compound  space group  functional  modulus of rigidity [GPa]  Young's modulus [GPa]  experiment
Mg3Co2O6  C2/m  DFT (r2SCAN)  129  312  -
TlAlSi2S6  I4/mcm  r2SCAN+rVV10  13  32  -
Cs2AgBiBr6  Fm-3m  DFT (r2SCAN)  10  25  Young's modulus 22.6 GPa
Tl2CdSnTe4  I-42m  DFT (r2SCAN)  12  31  -